Simulation summary

Within r2SCAN, TaNbVRu (space group P4mm) is found to have an unscreened plasma energy of the conduction electrons of 5.18 eV, a lowest of the three principal unscreened plasma energies of 4.39 eV, a position of the lowest plasmon resonance of 10.90 eV, a solar absorptance at zero transmittance of 38 %, a light transmittance τ$_{v}$ of a 10 nm layer of 19 % and a hyperbolic bandwidth of 0.00 eV. Within r2SCAN + SOC, Ag$_{2}$CdSiSe$_{3}$S (space group Cm) (remark: The undoped crystal's own electrons and holes change the coefficient by 10 μV/K or more up to 10¹⁸ per cm³ at 900 K, and the second set's often at heavier doping and lower temperature too. Those values hang on the gap, and on giving electrons and holes the same relaxation time. r2SCAN usually makes a gap too narrow. HSE06 gives these bands a gap of 1.51 eV) is found to have an undoped thermopower at 600 K with ∇T along the direction of best electrical conduction of -390 μV/K, an undoped thermopower at 900 K with ∇T along the direction of best electrical conduction of -279 μV/K, a zero-doping Seebeck coefficient at 600 K in the second most conductive principal direction of -581 μV/K, a zero-doping Seebeck coefficient at 900 K in the second most conductive principal direction of -408 μV/K, an undoped Seebeck coefficient along the third-best conducting direction at 600 K of -766 μV/K and an undoped Seebeck coefficient along the third-best conducting direction at 900 K of -504 μV/K. Within r2SCAN with HSE06 band edges, a $\mathrm{Al_{Hf}}$ center in Hf$_{7}$TiO$_{16}$ (space group P1) (1a (0.01, 0.52, 0.06)) (remark: further charges may be stable) is found to have a zero-phonon energy for electron capture at a centre of charge 0 of 3.81 eV, a d$_{FC}$ (electron capture, initial charge state 0) of 1.34 eV, a mean phonon energy ħω for electron capture at q = 0 of 53 meV, a Huang–Rhys factor (lower bound) for electron capture in the 0 charge state of 25.3, a classical ΔE$_{b}$ for nonradiative electron capture at charge 0 of 1.14 eV and an emission peak energy for radiative electron capture in charge state 0 of 2.47 eV. V$_{4}$Cr$_{3}$Ga (space group P4/mmm) was studied in r2SCAN, where its V magnetic moment equals -0.91 μB. Within rVV10, SiI$_{3}$F (space group Pnma) (at a pressure of 4.5 GPa) is found to have an atomic volume of 29.2 Å3/atom. Mg$_{5}$Te$_{4}$S (space group I$\bar{4}$m2) was studied in r2SCAN+rVV10, where its theoretical density equals 3.57 g cm⁻³, its energy relative to the most stable decomposition products equals 38 meV per atom and its energy of cohesion equals 3.34 eV per atom. Cs$_{3}$TeH (space group Pm$\bar{3}$m) was studied in HSE06, where its atomic volume equals 41.6 Å3/atom. NiAu2Te2 (space group Ibam) was studied in r2SCAN, where its modulus of the Ni atomic spin moment with SO coupling equals 0.18 μB.